{"compound": "Sr2CdPbTe4", "space_group": "P2/m", "method": "PET-OMAD-S (machine-learned potential)", "formation energy [eV/atom]": -0.97}
{"compound": "GeSClF", "space_group": "Pna21", "method": "hybrid DFT (HSE06)", "formation energy [eV/atom]": -1.25}
{"compound": "cubic Na3 Se4 V1", "space_group": "P-43m, #215", "method": "r2SCAN+rVV10", "electron effective mass m* [m₀]": 4.00}
{"compound": "CuSbS2", "space_group": "P-1", "system": "121Sb Mössbauer spectrum", "method": "r2SCAN+rVV10", "Sb Mössbauer isomer shift with respect to InSb [mm/s]": -5.01, "electric quadrupole interaction parameter eQV_zz for antimony [mm/s]": 9.08, "principal component of the electric field gradient at the antimony site [×10²¹ V/m²]": -20.7, "EFG asymmetry (Sb)": 0.41}
{"compound": "orthorhombic Ge1 Ho1 Pd2", "space_group": "Pnma, #62", "method": "DFT (r2SCAN)", "N(E_F) [per eV per atom]": 0.30}
{"compound": "orthorhombic Cu1 Sn3 Sr1", "space_group": "Cmcm, #63", "method": "DFT (r2SCAN)", "ħω_p [eV]": 4.38, "v_F,rms [×10⁵ m/s]": 7.74, "ρ_0λ product [×10⁻¹⁶ Ω m²]": 21.4, "min. plasma freq. [eV]": 2.09, "plasma frequency along the direction where it is highest [eV]": 5.20, "ρ × λ (best axis) [×10⁻¹⁶ Ω m²]": 15.5}
{"compound": "monoclinic As3 Cd2 P1 Sn2", "space_group": "C2, #5", "system": "(210) face", "method": "DFT (r2SCAN)", "specific surface energy [J/m^2]": 0.62}
{"compound": "trigonal Mg2 Se1 Te1", "space_group": "P3m1, #156", "system": "at 1.5 GPa", "method": "DFT (LDA)", "theoretical E_gap [eV]": 1.76}
{"compound": "rhombohedral N3 Sc1 W1", "space_group": "R3c, #161", "method": "DFT (r2SCAN)", "softest optical mode frequency at q = 0 (negative if unstable) [cm⁻¹]": 161.6, "mean high-frequency relative permittivity": 11.29, "directionally averaged long-wavelength refractive index": 3.360}
{"compound": "orthorhombic Cl1 Cr1 O1", "space_group": "Pmmn, #59", "method": "r2SCAN+rVV10", "barrier height for layer gliding [meV Å⁻²]": 4.15, "interlayer slip barrier (harder-to-shear interface if there are two) [meV Å⁻²]": 4.15}
{"compound": "tetragonal YC2", "space_group": "I4/mmm", "system": "F substituting for C, 1 in 16", "method": "DFT (r2SCAN)", "lattice constant a [angstrom]": 3.712, "length of lattice vector c [angstrom]": 6.184, "average distance from the dopant atom to the nearest neighboring atom [angstrom]": 2.232, "relative change in mean atomic volume [%]": 1.939}
{"compound": "monoclinic K2Co3(P2O7)2·2H2O", "space_group": "P2_1/c, #14", "method": "r2SCAN+U", "maximum spin moment within an atomic sphere [Bohr magnetons]": 2.65, "average spin splitting in the highest 1 eV of occupied states [eV]": 0.007, "average spin splitting in the lowest 1 eV of unoccupied states [eV]": 0.00, "energy by which the best altermagnetic configuration is favored over the best non-altermagnetic one [meV per magnetic atom]": 0.0}
{"compound": "trigonal I6 Mg1 Rb1 Sb1", "space_group": "P312, #149", "method": "PET-OMat-S (machine-learned potential)", "softest optical mode frequency at q = 0 (negative if unstable) [cm⁻¹]": 23.59}
{"compound": "MgAl2S4", "space_group": "I-4", "method": "r2SCAN+rVV10, quasi-harmonic to first order", "thermodynamic Gruneisen parameter γ_th at T = 300 K from the r2SCAN meta-GGA": 0.55, "α_V B_T (300 K, r²SCAN) [MPa/K]": 0.87}
{"compound": "rhombohedral Ba3 In2 Rh7", "space_group": "R-3m, #166", "method": "DFT (r2SCAN)", "real part ε_1 of the complex permittivity for 633 nm light": -6.4, "Im(ε) at 633 nm": 21}
{"compound": "orthorhombic Ba1 F5 In1", "space_group": "Immm, #71", "method": "DFT (r2SCAN)", "Bader partial charge averaged over Ba sites [e]": 1.76, "Bader partial charge averaged over In sites [e]": 2.21, "Bader partial charge averaged over F sites [e]": -0.79}
{"compound": "tetragonal Au2 La1 Zn4", "space_group": "P4_2/mnm, #136", "method": "DFT (r2SCAN)", "CIE L*": 84, "a* coordinate in CIELAB color space": -2, "b* coordinate in CIELAB colour space": 2, "CIELAB chroma": 3}
{"compound": "orthorhombic B3 Ir1 W3", "space_group": "Cmcm, #63", "method": "DFT (r2SCAN)", "interband imaginary permittivity ε″ at 3 eV": 17, "interband imaginary permittivity ε″ at 5 eV": 12}
{"compound": "FeBrCl2", "space_group": "Imma", "method": "r2SCAN with spin–orbit coupling", "Cl orbital magnetic moment (spin quantization axis along [1 0 0.03]) [Bohr magnetons]": 0.003}
{"compound": "orthorhombic Cs1 Ga1 Se3 Sr1", "space_group": "Cmcm, #63", "method": "r2SCAN+rVV10 shifted to the HSE06 gap", "theoretical excess of the optical onset over the energy gap [eV]": 0.13, "direct absorption edge (α = 10 μm⁻¹) [eV]": 4.20, "direct optical absorption coefficient α at λ = 589 nm [per μm]": 0.00, "photovoltaic efficiency limit of a 0.5 μm film from direct optical transitions [%]": 15.3}
{"compound": "amorphous Ge–Te–Se (33 at.% Ge, 10 at.% Te and 57 at.% Se)", "method": "r2SCAN with HSE06's shift", "remark": "a learned potential made the glass", "index of refraction (n) for 1550 nm light": 2.684}
{"compound": "monoclinic Al1 Bi4 In1 Se8", "space_group": "P2/m, #10", "method": "hybrid DFT (HSE06)", "theoretical E_gap [eV]": 0.00}
{"compound": "trigonal Ca2 Cl1 H3", "space_group": "P-3m1, #164", "method": "DFT (r2SCAN)", "theoretical minimum direct band gap [eV]": 2.33}
{"compound": "monoclinic Al4 Cu1 Pt1", "space_group": "C2/m, #12", "method": "PET-OMAD-S (machine-learned potential)", "incompressibility [GPa]": 107}